{"compound": "monoclinic Ge3SeS2", "space_group": "P2_1/m", "system": "S-on-Se antisite (SSe), in the growth limit that most favours this defect", "method": "r²SCAN+rVV10 with HSE06 band edges", "defect formation energy at the valence band maximum (q = 0) [eV]": -0.02}
{"compound": "cubic CaCs2GeCl6", "space_group": "Fm-3m", "method": "r²SCAN+rVV10 shifted to the HSE06 gap", "long-wavelength refractive index": 1.82, "high-frequency dielectric constant": 3.31, "refractive index at a wavelength of 589 nm": 1.86, "V-number": 26, "optical absorption edge at 1 μm⁻¹ (direct transitions only) [eV]": 4.71, "computed absorption edge offset above E_g [eV]": 0.00}
{"compound": "trigonal RhK2F6", "space_group": "P-3m1", "method": "DFT-r2SCAN", "remark": "elastically unstable", "C11 [GPa]": 36.3, "C12 [GPa]": 56.7, "C13 [GPa]": 18.8, "C33 [GPa]": 49.3, "C44 [GPa]": 12.3, "C14 [GPa]": -3.1}
{"compound": "trigonal CrCdKF6", "space_group": "P-31c", "method": "r²SCAN with spin–orbit coupling", "magnetocrystalline anisotropy constant [MJ/m³]": 0.026, "magnetocrystalline anisotropy (MCA) [meV per magnetic atom]": 0.024, "μ₀M_spin [T]": 0.24}
{"compound": "SnSiO4", "space_group": "Cmmm", "method": "DFT-r2SCAN", "absorption edge at α = 10 μm⁻¹ [eV]": 5.175, "reflectance at 589 nm [%]": 9.921, "refractive index at a wavelength of 589 nm": 1.920, "extinction coefficient k at 589 nm": 0.000, "refractive index at a wavelength of 193 nm": 2.163, "extinction coefficient k at 193 nm": 0.308}
{"compound": "YAc3O6", "space_group": "R-3", "method": "DFT-r2SCAN", "energy above hull (E_hull) [meV/atom]": 23, "cohesive energy per atom [eV per atom]": 6.82, "theoretical density [g/cm³]": 7.54, "ΔE_f with SOC [eV per atom]": -3.650}
{"compound": "monoclinic Pd3Ag2Te8", "space_group": "C2/m", "method": "DFT-HSE06", "computed E_gap with SO coupling [eV]": 0.00}
{"compound": "tetragonal Al2MgSe4", "space_group": "I-42m", "method": "r²SCAN+rVV10", "average on-site force constant of Mg [N/m]": 104, "average on-site force constant of Al [N/m]": 169, "average on-site force constant of Se [N/m]": 132}
{"compound": "triclinic NpB12H12", "space_group": "P1", "method": "r²SCAN shifted to the HSE06 gap", "real part of the refractive index at 589 nm with the electric field 45° off the a axis": 2.04, "refractive index (589 nm, 41° from c)": 2.13, "n (λ = 589 nm, E at 11° to b)": 2.22}
{"compound": "tetragonal Ga3BP4", "space_group": "P-4m2", "method": "MACE-MPA-0+D3(BJ) (machine-learned potential)", "K_0 [GPa]": 95}
{"compound": "In2AlSe4", "space_group": "I-42m", "method": "DFT-PBEsol", "mean atomic volume [Å³ per atom]": 28.0}
{"compound": "monoclinic TaS3", "space_group": "P2_1/m", "method": "r²SCAN with spin–orbit coupling", "remark": "The undoped crystal's own electrons and holes change the coefficient by 10 μV/K or more up to 10¹⁹ per cm³ at 300 K, up to 10²⁰ at 600 K and up to 10²⁰ at 900 K, and the second set's often at heavier doping and lower temperature too. Those values, of which some even have their sign reversed, hang on the gap, and on giving electrons and holes the same relaxation time. r2SCAN usually makes a gap too narrow. HSE06 gives these bands a gap of 0.49 eV", "intrinsic thermopower along the most conductive direction at 300 K [uV/K]": -118, "intrinsic thermopower along the most conductive direction at 600 K [uV/K]": -100, "intrinsic thermopower along the most conductive direction at 900 K [uV/K]": -94, "Seebeck coefficient S of the undoped material at 300 K along the axis of second-highest conductivity [uV/K]": 279, "Seebeck coefficient S of the undoped material at 600 K along the axis of second-highest conductivity [uV/K]": 164, "Seebeck coefficient S of the undoped material at 900 K along the axis of second-highest conductivity [uV/K]": 117}
{"compound": "tetragonal AgV", "space_group": "P4/nmm", "system": "16 GPa", "method": "DFT-PBEsol", "lowest zone-center optical phonon frequency (negative if imaginary) [cm⁻¹]": 160.4}
{"compound": "rhombohedral Ga3O7P", "space_group": "R3m", "method": "DFT-r2SCAN", "electron eff. mass (ab plane) [m0]": 0.37, "electron m* (∥ c) [m0]": 0.34}
{"compound": "Hf2Ni6Ge", "space_group": "P-3m1", "method": "DFT-r2SCAN", "CIE L*": 82, "CIE a*": -2, "CIELAB yellow-blue coordinate b*": 5, "colour coordinate C* (CIELAB)": 5}
{"compound": "P4/nmm BaHfN2(001) on R3m GeTe(11-20)", "method": "r²SCAN+rVV10 with HSE06 band edges", "hole barrier from the film into the substrate [eV]": 0.170, "electron barrier from the substrate into the film [eV]": 1.61}
{"compound": "tetragonal ordered Mg0.2Cd0.4Hg0.4Se", "space_group": "I-4m2", "system": "biaxial ε_∥ = -0.8%, (001) plane", "method": "DFT-r2SCAN", "mean atomic volume [Å³ per atom]": 28.5}
{"compound": "WMoTe2Se2", "space_group": "P-6m2", "system": "Te vacancy, in the growth that favours it most", "method": "r²SCAN+rVV10 with HSE06 band edges", "remark": "further charges may be stable", "defect formation enthalpy with the Fermi energy at midgap [eV]": 1.88}
{"compound": "orthorhombic NiTbGe2", "space_group": "Cmcm", "method": "DFT-r2SCAN", "reflectance at a wavelength of 450 nm [%]": 48, "reflectance at a wavelength of 550 nm [%]": 46, "reflectance at a wavelength of 633 nm [%]": 50, "reflectance at a wavelength of 650 nm [%]": 50}
{"compound": "cubic Y2O3", "space_group": "Ia-3", "system": "pair made of an O vacancy and a Si atom occupying an Y lattice site (VO–SiY)", "method": "PBE0", "(3+/2+) defect level above the top of the valence band [eV]": 3.75, "(2+/+) defect level above the top of the valence band [eV]": 4.38, "(+/−) defect level above the top of the valence band [eV]": 4.93, "(−/3−) defect level above the top of the valence band [eV]": 5.50}
{"compound": "HfPtAu", "space_group": "P4/nmm", "method": "DFT-r2SCAN", "real permittivity ε′ at 633 nm": 13, "dielectric loss factor ε″ at 633 nm wavelength": 9.7}
{"compound": "hexagonal WSe2(0001) with a rhombohedral Ga2O3(0001) overlayer", "method": "r²SCAN+rVV10", "work of separation (WoS) [J/m²]": 0.440, "shortest nearest-neighbour distance across the interface [Å]": 2.86, "interface dipole (ID) [eV]": 0.761}
{"compound": "C24H20I2N4O10", "space_group": "P-1", "method": "r²SCAN+rVV10", "E_f [eV per atom]": -0.25}
{"compound": "orthorhombic CoScB2", "space_group": "Pnma", "method": "DFT-r2SCAN", "interband ε_2 at 3 eV": 14, "interband ε_2 at 5 eV": 9.4}
{"compound": "monoclinic CsAuSe2O8", "space_group": "C2/m", "method": "DFT-HSE06", "computed VBM–CBM gap [eV]": 3.19}
{"compound": "chalcopyrite SnBeAs2", "method": "sX-LDA", "computed lowest direct bandgap [eV]": 1.274}
{"compound": "C8H5BrCl3N3", "space_group": "P21/m", "method": "r²SCAN+rVV10", "computed E_g^dir [eV]": 2.50}
{"compound": "BaSr3Ca8", "space_group": "Cm", "method": "DFT-r2SCAN", "C44 [GPa]": 3.2, "C55 [GPa]": 11.9, "C66 [GPa]": 12.2, "C15 [GPa]": -4.2, "C25 [GPa]": 2.0, "C35 [GPa]": 2.8}
{"compound": "monoclinic SnPTe3", "space_group": "Pc", "method": "r²SCAN+rVV10 shifted to the HSE06 gap", "computed absorption edge offset above E_g [eV]": 0.12, "optical absorption edge at 10 μm⁻¹ (direct transitions only) [eV]": 1.61, "589 nm absorption coefficient due to k-conserving transitions [per μm]": 29, "ideal solar cell efficiency for a 0.5 μm thick absorber with direct absorption only [%]": 28.5}
{"compound": "tetragonal In3PtK", "space_group": "P4/nmm", "method": "r²SCAN+rVV10", "mean atomic volume [Å³ per atom]": 32.8}
{"compound": "cubic NaFr2SbF6", "space_group": "Fm-3m", "method": "DFT-r2SCAN", "r2SCAN band gap without spin-orbit coupling [eV]": 4.63}
{"compound": "tetragonal Au2Y", "space_group": "I4/mmm", "method": "DFT-r2SCAN", "ħω_p [eV]": 4.9, "rms Fermi velocity [×10⁶ m/s]": 0.75, "spin-summed Fermi-level DOS [per eV per atom]": 0.34, "electron-phonon coupling strength": 0.22, "transport e-ph coupling strength (λ_tr)": 0.23, "phonon energy at which the cumulative transport electron-phonon coupling reaches half its total [meV]": 8.5}